Calculated properties

Task: estimate the DFT-HSE06 result for perovskite SrBiO3.
Answer: conventional cell volume 307.2 Å³, number of atoms in the cell 20 and volume per atom 15.36 Å³

Q: What does r2SCAN+U+rVV10 give for A-site-ordered perovskite SrCu3Sn4O12?
A: The unit cell volume (Z = 2) is 452.4 Å³ and the volume per atom is 11.31 Å³.

Q: What does PET-OMat-S (machine-learned potential) give for orthorhombic barium iodide [Pnma]?
A: The volume of the conventional unit cell is 532.3 Å³ and the number of formula units Z is 4.

Q: What does r2SCAN+rVV10 give for CsZnSnCl5 [C2/c]?
A: The unit cell volume is 1022 Å³ and the number of atoms in the cell is 32.